Compound  Symmetry  Case  Theory  Result
CoMgLa2  C2/m, no. 12  -  r2SCAN  total magnetic moment per atom 0.00 μB/atom
In4CdAs4S  R3m, no. 160  point defect Mg_In, lattice site 3a (0 0 0.4), growth environment most favourable for its incorporation  r2SCAN+rVV10 with HSE06 band edges  defect formation energy with EF halfway between the VBM and CBM 0.86 eV
Ni2ZnAgF8  C2/m, no. 12  -  r2SCAN+U  electric field gradient Vzz at Ag -23.4 ×10²¹ V/m²; EFG asymmetry parameter η at the Ag site 0.08; electric field gradient Vzz at Zn -4.09 ×10²¹ V/m²; EFG asymmetry parameter η at the Zn site 0.83; Zn quadrupolar coupling magnitude 12.1 MHz; highest Zn NQR frequency 3.28 MHz
Pt3K2CsP2  R-3m, no. 166  -  r2SCAN+rVV10  worst-axis ρ0λ 48.8 ×10⁻¹⁶ Ω m²